Calculated properties

Formula  Symmetry  Case  Functional  Result
BeAg2SnTe3Se  P1  -  PBEsol  mean atomic volume 28 Å³ per atom
In$_{12}$GaBi$_3$  P4/mmm  -  r2SCAN  density of states at the Fermi energy 0.48 per eV per atom
Y$_2$MgAu$_4$Si$_3$  P$\bar{4}$m2  -  r2SCAN  distance between the nearest gold and silicon atoms 2.39 Å; distance between the nearest magnesium and gold atoms 2.62 Å; distance between the nearest yttrium and silicon atoms 3.12 Å
Y$_2$MoO$_5$(O$_2$)  P$\bar{1}$  -  r2SCAN+rVV10  density ρ 5.40 g/cc; energy relative to competing phases 161 meV per atom; cohesive energy (E$_{coh}$) 6.25 eV per atom
Y$_6$BiSb$_3$Te$_2$  C2/m  -  r2SCAN+rVV10  L* value 65; a* coordinate in CIELAB color space -3; CIELAB b* -3; colour coordinate C* (CIELAB) 4
lithium tantalate (LiTaO$_3$)  P$\bar{1}$  holes  r2SCAN + spin-orbit coupling  Seebeck coefficient at 300 K and a carrier concentration of 1e+18 cm⁻³ 712 uV/K; Seebeck coefficient at 300 K and a carrier concentration of 1e+19 cm⁻³ 514 uV/K; Seebeck coefficient at 300 K and a carrier concentration of 1e+20 cm⁻³ 318 uV/K; Seebeck coefficient at 300 K and a carrier concentration of 1e+21 cm⁻³ 136 uV/K
MgCdAt4  I-4  1 + 1 superlattice  r2SCAN  conduction-band effective mass 0.25 m0
tetragonal HfO$_2$(101)/orthorhombic Sr$_2$PdO$_3$(001) stack  -  -  r2SCAN+rVV10  work of separation W$_{sep}$ 1.25 J/m²; shortest nearest-neighbor distance across the interface 1.99 Å; interfacial dipole 2.34 eV
Sr2Cu2GaAlO7  Ima2  -  r2SCAN+U  distance between the nearest aluminum and oxygen atoms 1.82 Å; distance between the nearest gallium and oxygen atoms 1.84 Å; distance between the nearest copper and oxygen atoms 1.95 Å; distance between the nearest strontium and oxygen atoms 2.45 Å
AmNbO$_4$  P2/c  -  r2SCAN  magnetization M 0.0 μ_B/atom
CaPdPtIn5  Imm2  -  r2SCAN  V$_{zz}$(Ca) 3.05 ×10²¹ V/m²; Ca-site field-gradient asymmetry parameter 0.25; absolute value of the nuclear quadrupole coupling constant of calcium 3.01 MHz; highest Ca NQR frequency 0.641 MHz; V$_{zz}$(Pd) 2.23 ×10²¹ V/m²
Sc2Mg2Fe  I4/mmm  -  r2SCAN  ΔE$_f$ 0.0 eV per atom